DFT results

[r2SCAN meta-GGA] orthorhombic Ca2NiPdIn4 [Amm2]: lowest optical phonon at the zone centre (negative if imaginary) = 73.19 cm⁻¹
[DFT (PBEsol)] tetragonal K3InI4 [I4/mmm], +2% axial strain in the [100] direction: lowest optical phonon at the zone centre (negative if imaginary) = 11.18 cm⁻¹, mean electronic relative permittivity = 3.945, long-wavelength refractive index (mean over directions) = 1.986
[SevenNet-l3i5 (machine-learned potential)] orthorhombic WTiSi2 [Imm2]: lowest optical phonon at the zone centre (negative if imaginary) = 113.9 cm⁻¹
[HSE06 hybrid DFT] Sc4GaC2Pb [P-6m2]: lowest optical phonon at the zone centre (negative if imaginary) = 52.66 cm⁻¹
[r2SCAN meta-GGA] orthorhombic ordered Mo0.25W0.75 [Immm], biaxially strained by -2% in the (010) plane: lowest optical phonon at the zone centre (negative if imaginary) = 144.4 cm⁻¹
[DFT (PBEsol)] Ca2CdO3 [P-3m1]: lowest optical phonon at the zone centre (negative if imaginary) = 106.8 cm⁻¹, mean electronic relative permittivity = 4.422, long-wavelength refractive index (mean over directions) = 2.103, birefringence (extraordinary less ordinary index) = -0.039
[HSE06 hybrid DFT] tetragonal Ba2GeO4 [I4/mmm], +1% axial strain in the [001] direction: lowest optical phonon at the zone centre (negative if imaginary) = 101.4 cm⁻¹
[PET-OMAD-S (machine-learned potential)] trigonal HgZn5S3Te3 [P3m1]: lowest optical phonon at the zone centre (negative if imaginary) = 18.30 cm⁻¹
[MACE-MPA-0 (machine-learned potential)] orthorhombic CdPb2S3 [Immm], at the lattice parameters of MgPb2S3: lowest optical phonon at the zone centre (negative if imaginary) = 23.16 cm⁻¹
[r2SCAN meta-GGA] tetragonal ZrZnGa2 [P4/mmm]: lowest optical phonon at the zone centre (negative if imaginary) = 119.3 cm⁻¹
[DFT (PBEsol)] monoclinic Rh3PtGa2 [P2/m], biaxially strained by +1% in the (001) plane: lowest optical phonon at the zone centre (negative if imaginary) = 66.52 cm⁻¹
[SevenNet-0 (machine-learned potential)] trigonal CaSWO6 [P3]: lowest optical phonon at the zone centre (negative if imaginary) = 88.57 cm⁻¹
[r2SCAN meta-GGA] cubic Pt7Ni [Fm-3m], +2% equibiaxial strain in (001), other strain components zero: lowest optical phonon at the zone centre (negative if imaginary) = 70.05 cm⁻¹
[DFT (PBEsol)] rhombohedral RuPt2Al4 [R-3m]: lowest optical phonon at the zone centre (negative if imaginary) = 92.93 cm⁻¹
[r2SCAN meta-GGA] rhombohedral LaGaSe2 [R-3m]: lowest optical phonon at the zone centre (negative if imaginary) = 31.29 cm⁻¹
[r2SCAN meta-GGA] hexagonal HfSi2 [P6222]: lowest optical phonon at the zone centre (negative if imaginary) = 103.2 cm⁻¹